First-principles data

ZrTi$_{2}$C$_{3}$ in I4/mmm / PBEsol / resistivity at 300 K: 21.4 μΩ cm
Nb$_{3}$Ag in Cmmm, with the lattice vectors of Mo$_{3}$Ag / PBEsol / resistivity at 300 K: 14.6 μΩ cm
Hf2CuAl in P4/mmm, on the lattice of Ti2CuAl / PBEsol / resistivity at 300 K: 15.9 μΩ cm
fcc metallic silver, sheared by +1.5% between the [001] and [110] axes / PBEsol / resistivity at 300 K: 1.6 μΩ cm [experiment: unstrained Ag (Fm-3m): resistivity 1.6 μΩ cm (300 K)]
face-centered cubic iridium, -3% biaxial strain parallel to (001) / PBEsol / resistivity at 300 K: 3.9 μΩ cm [experiment: unstrained Ir (Fm-3m): resistivity 4.71 μΩ cm (wrought metal)]
C15 LaPt$_{2}$ / PBEsol / resistivity at 300 K: 27.7 μΩ cm
LiCu$_{2}$ in P-3m1 / PBEsol / resistivity at 300 K: 4.1 μΩ cm
hcp elemental magnesium, +4.5% biaxial strain parallel to (10-10) / PBEsol / resistivity at 300 K: 4.2 μΩ cm [experiment: unstrained Mg (P63/mmc): resistivity 4.35 μΩ cm (293 K, electrical conductivity)]
Hf$_{2}$Si (dihafnium silicide) in I4/mcm / r2SCAN / resistivity at 300 K: 23.3 μΩ cm
LuCo$_{2}$B$_{2}$ in I4/mmm / r2SCAN / resistivity at 300 K: 12.3 μΩ cm
Ni$_{3}$TlIn$_{2}$ in P6/mmm / r2SCAN / resistivity at 300 K: 8.8 μΩ cm
Ta$_{2}$Si (ditantalum silicide) in I4/mcm / r2SCAN / resistivity at 300 K: 35.5 μΩ cm [experiment: resistivity 124 μΩ cm (C16)]